Task: estimate the BLYP result for Ti2Mn2Ir2GaAl in P-4m2 (remark: another spin order may be lower).
Answer: total spin moment 1.82 μB per formula unit

Q: What does mBEEF give for TiCu₃ in Pm-3m?
A: The total spin moment is 1.98 μB per formula unit.